- ZnGa2S2TeSe in P1, #1, uniaxial strain ∥ [001]: -0.8%: DFT-PBEsol V/N 23.6 Å^3/atom
- Mg3Ni4As4 in Immm, #71: DFT-r2SCAN computed band gap E_g 0.00 eV